Simulation summary

Task: estimate the PET-OMat-S (machine-learned potential) result for HInO2 [Pmn21].
Answer: unit cell volume 83.55 Å³ and number of formula units Z 2